Mg₆InAl [P4/mmm] / r2SCAN / density of electronic states g(E) within roughly 0.4 eV on either side of the Fermi level: 0.399 states/eV per atom
Ca₂Rh₃P [R3̄m], neutral missing rhodium atom (V_Rh), 24-atom cell / r2SCAN / density of electronic states g(E) within roughly 0.4 eV on either side of the Fermi level: 0.445 states/eV per atom